According to r2SCAN, Li2ZnZrO4 in I-4m2, tetragonal has a unit cell volume (Z = 2) of 158.7 Å³.
At the PET-OMAD-S (machine-learned potential) level, ZrTi3N4 in P4/mmm, tetragonal shows a unit cell volume of 80.18 Å³ and a number of atoms in the cell of 8.
According to PET-OMAD-S (machine-learned potential), Zr6CN5 in C2/m has a unit cell volume of 286.6 Å³ and a number of atoms in the cell of 24.
At the GFN1-xTB (tight binding) level, AlGa5As6 in P31m, trigonal shows a unit cell volume (Z = 1) of 283.3 Å³.
According to PBE+D3, GaAlBP3 in P3m1, trigonal has a unit cell volume (6 atoms) of 105.3 Å³.
At the r2SCAN+rVV10 level, Ca8As5I in I-4 shows a unit cell volume of 729.1 Å³ and a number of formula units Z of 2.
At the PBEsol+SOC level, PtCu3 in Pm-3m, cubic shows a unit cell volume of 49.22 Å³, a number of atoms in the cell of 4 and a volume per atom of 12.31 Å³.
At the r2SCAN level, RhAu2Al2 in I4/mmm, tetragonal shows a unit cell volume (10 atoms) of 151.0 Å³.
According to r2SCAN, In6P5As in C222, orthorhombic has a unit cell volume of 628.5 Å³, a number of formula units Z of 2 and a volume per atom of 26.19 Å³.
At the PBEsol level, In5GaAsP2Sb3 in Pm, monoclinic shows a unit cell volume (12 atoms) of 351.8 Å³ and a volume per atom of 29.32 Å³.
At the PBE level, InAs2AlN4 in P-4m2, tetragonal shows a unit cell volume (8 atoms) of 111.6 Å³.
According to PBEsol, LuAgOSe in P4/nmm has a unit cell volume (Z = 2) of 137.2 Å³ and a volume per atom of 17.15 Å³.